β-cadmium tellurite by r2SCAN+rVV10, corrected for spin-orbit coupling => ΔH_f -1.3 eV atom⁻¹ [experiment: CdTeO3 (amorphous): formation enthalpy = -618 kJ/mol, or -1.28 eV/atom]
pyrochlore indium digermanate by r2SCAN+rVV10 => ΔH_f -1.9 eV atom⁻¹
ScHf2IrGe2 (Cmcm, orthorhombic) by r2SCAN => ΔH_f -0.9 eV atom⁻¹
(ClO2)NbF6 (Pmmn, orthorhombic) by r2SCAN+rVV10 => ΔH_f -2.2 eV atom⁻¹
CsRb2KH4 (Cmmm, orthorhombic) by BEEF-vdW => ΔH_f -0.2 eV atom⁻¹
CaNiC2 (Amm2, orthorhombic) by rev-vdW-DF2 (remark: doubtful: it includes the strain energy of another functional's geometry) => ΔH_f -0.3 eV atom⁻¹
oxovanadium(V) phosphate (VPO5) (C2/m, monoclinic) by r2SCAN => ΔH_f -2.2 eV atom⁻¹ [experiment: VPO5 (phase not stated): formation enthalpy = -1658.5 kJ/mol (298 K)]
BiTa3Nb15Sb10Te31 (P3m1) by r2SCAN+rVV10 => ΔH_f -0.5 eV atom⁻¹
C20H36N4O10 (P-1) by r2SCAN+rVV10 => ΔH_f -0.5 eV atom⁻¹
half-Heusler ScRhTe by r2SCAN+rVV10 => ΔH_f -1.2 eV atom⁻¹
CaGa2B2O7 (R32) by SevenNet-l3i5 (machine-learned potential) => ΔH_f -2.4 eV atom⁻¹
ZnRhF7 (Imma) by r2SCAN => ΔH_f -1.9 eV atom⁻¹
Ni4PdCu (C2/m, monoclinic) by r2SCAN => ΔH_f 0.1 eV atom⁻¹
hafnium(III) nitride (HfN) (P6_3/mmc, hexagonal) by r2SCAN+rVV10 => ΔH_f -2.0 eV atom⁻¹ [experiment: HfN (Fm-3m): formation enthalpy = -369.3 kJ/mol (298 K)]
Ag12In3Au (Im-3m, cubic) by PET-OMAD-S (machine-learned potential) => ΔH_f 0.0 eV atom⁻¹
CaIrAl4Si2 (P4/mmm) by r2SCAN+SOC => ΔH_f -0.6 eV atom⁻¹